{"formula": "monoclinic LiGaW2O8", "sg": "P2/c", "case": "conduction-band electrons", "xc": "r2SCAN + spin-orbit coupling", "remark": "The electrons are so heavy that they may hop rather than move in bands, which the calculation assumes", "Seebeck coefficient S at T = 900 K and doping concentration 1e+18 cm⁻³ [uV/K]": -811, "Seebeck coefficient S at T = 900 K and doping concentration 1e+19 cm⁻³ [uV/K]": -613, "Seebeck coefficient S at T = 900 K and doping concentration 1e+20 cm⁻³ [uV/K]": -414, "Seebeck coefficient S at T = 900 K and doping concentration 1e+21 cm⁻³ [uV/K]": -216}